{"compound": "Pm-3m TiRu(110) on P-31m Ta2N(10-10)", "method": "r2SCAN+rVV10", "work of separation [J/m²]": 4.24, "shortest distance across [Å]": 2.17, "contact potential [eV]": 0.41}
{"compound": "Ge2Sb2Te5(0001) [P-3m1] covered by Na(110) [Im-3m]", "method": "r2SCAN+rVV10", "remark": "this method failed a lab check: work of separation", "work of separation [J/m²]": 0.68}
{"compound": "AgLaOS(102) [P4/nmm] covered by V(110) [Im-3m]", "method": "r2SCAN+rVV10", "remark": "this method failed a lab check: work of separation", "work of separation [J/m²]": 2.57}
{"compound": "P213 CoSi(110) on P42/mnm IrO2(100), fit 2", "method": "r2SCAN+rVV10", "work of separation [J/m²]": 3.73, "shortest distance across [Å]": 1.68, "contact potential [eV]": -1.02}
{"compound": "I4/mmm Pt2Si(100) on Pm-3m ScPd3(100)", "method": "r2SCAN+rVV10", "work of separation [J/m²]": 3.48, "shortest distance across [Å]": 2.40, "contact potential [eV]": 1.19}
{"compound": "CaPtF6(01-12) [R-3] covered by KBr(110) [Fm-3m]", "method": "r2SCAN+rVV10", "work of separation [J/m²]": 0.38, "shortest distance across [Å]": 2.48, "interface dipole [eV]": -1.08}
{"compound": "Nb2C(011) [Pnma] covered by Sn(100) [I4_1/amd]", "method": "r2SCAN+rVV10", "work of separation [J/m²]": 2.30, "shortest distance across [Å]": 2.36, "contact potential [eV]": 0.143}
{"compound": "P6/mmm CoSn(10-10) on Pnna GeAsSe(001)", "method": "r2SCAN+rVV10", "remark": "this method failed a lab check: work of separation", "work of separation [J/m²]": 0.948}
{"compound": "LaPb3(100) [Pm-3m] covered by Hf5Te4(100) [I4/m]", "method": "r2SCAN+rVV10", "work of separation [J/m²]": 0.805, "shortest distance across [Å]": 2.98, "contact potential [eV]": 0.0526}
{"compound": "Ag2BaSnS4(001) [I222] covered by Mo5Si3(110) [I4/mcm]", "method": "r2SCAN+rVV10", "remark": "this method failed a lab check: work of separation", "work of separation [J/m²]": 2.26}
{"compound": "P-62m Pt2Ge(10-10) on P6/mmm YSi2(11-20)", "method": "r2SCAN+rVV10", "work of separation [J/m²]": 2.84, "shortest distance across [Å]": 2.28, "contact potential [eV]": 1.36}
{"compound": "Zr3O(0001) [R-3c] covered by MoO2(101) [P4_2/mnm]", "method": "r2SCAN+rVV10", "work of separation [J/m²]": 4.31, "shortest distance across [Å]": 2.07}